DFT results

Bi1 Ca1 Mg1 (No. 139) by HSE12+SOC -> cell volume V (Z = 4) 339.0 Å³
Ge1 H2 Si4 (No. 164) by r²SCAN+D4 -> cell volume V (14 atoms) 252.3 Å³
Au4 Pt1 Y5 (No. 123) by DFT (PBEsol) -> cell volume V (Z = 1) 220.1 Å³
Ag1 Li1 Mo1 O4 (No. 82) by DFT (PBEsol) -> cell volume V 215.9 Å³, number of atoms in the cell 14, volume per atom 15.42 Å³